DFT results

Sr3GaN3 [P63/m], holes | HSE06 + SOC | thermoelectric power (TEP) at 600 K with doping of 1e+18 per cubic centimetre: 762 μV/K | thermoelectric power (TEP) at 600 K with doping of 1e+19 per cubic centimetre: 563 μV/K | thermoelectric power (TEP) at 600 K with doping of 1e+20 per cubic centimetre: 366 μV/K | thermoelectric power (TEP) at 600 K with doping of 1e+21 per cubic centimetre: 173 μV/K
Ca3Ga4O9 [Cmm2], n-type carriers | r2SCAN + SOC | thermoelectric power (TEP) at 600 K with doping of 1e+18 per cubic centimetre: -460 μV/K | thermoelectric power (TEP) at 600 K with doping of 1e+19 per cubic centimetre: -266 μV/K | thermoelectric power (TEP) at 600 K with doping of 1e+20 per cubic centimetre: -102 μV/K
Ba2SrSnS4 [Imma], n-type carriers | r2SCAN + SOC | thermoelectric power (TEP) at 600 K with doping of 1e+18 per cubic centimetre: -535 μV/K | thermoelectric power (TEP) at 600 K with doping of 1e+19 per cubic centimetre: -342 μV/K | thermoelectric power (TEP) at 600 K with doping of 1e+20 per cubic centimetre: -182 μV/K | thermoelectric power (TEP) at 600 K with doping of 1e+21 per cubic centimetre: -79 μV/K
α-Na2PtO3, n-type carriers | r2SCAN + SOC | thermoelectric power (TEP) at 600 K with doping of 1e+18 per cubic centimetre: -718 μV/K | thermoelectric power (TEP) at 600 K with doping of 1e+19 per cubic centimetre: -520 μV/K | thermoelectric power (TEP) at 600 K with doping of 1e+20 per cubic centimetre: -324 μV/K | thermoelectric power (TEP) at 600 K with doping of 1e+21 per cubic centimetre: -139 μV/K
SiAsSe3 [R-3], holes | r2SCAN + SOC | thermoelectric power (TEP) at 600 K with doping of 1e+18 per cubic centimetre: 583 μV/K | thermoelectric power (TEP) at 600 K with doping of 1e+19 per cubic centimetre: 385 μV/K | thermoelectric power (TEP) at 600 K with doping of 1e+20 per cubic centimetre: 191 μV/K | thermoelectric power (TEP) at 600 K with doping of 1e+21 per cubic centimetre: 53 μV/K
SrYGa3O7 [Cmm2], holes | r2SCAN + SOC | thermoelectric power (TEP) at 600 K with doping of 1e+18 per cubic centimetre: 791 μV/K | thermoelectric power (TEP) at 600 K with doping of 1e+19 per cubic centimetre: 593 μV/K | thermoelectric power (TEP) at 600 K with doping of 1e+20 per cubic centimetre: 395 μV/K | thermoelectric power (TEP) at 600 K with doping of 1e+21 per cubic centimetre: 198 μV/K
BiMg2InO6 [R3], electrons | HSE06 + SOC | thermoelectric power (TEP) at 600 K with doping of 1e+18 per cubic centimetre: -451 μV/K | thermoelectric power (TEP) at 600 K with doping of 1e+19 per cubic centimetre: -257 μV/K | thermoelectric power (TEP) at 600 K with doping of 1e+20 per cubic centimetre: -97 μV/K
perovskite CaHfO3, holes | r2SCAN + SOC | thermoelectric power (TEP) at 600 K with doping of 1e+18 per cubic centimetre: 752 μV/K | thermoelectric power (TEP) at 600 K with doping of 1e+19 per cubic centimetre: 554 μV/K | thermoelectric power (TEP) at 600 K with doping of 1e+20 per cubic centimetre: 359 μV/K | thermoelectric power (TEP) at 600 K with doping of 1e+21 per cubic centimetre: 184 μV/K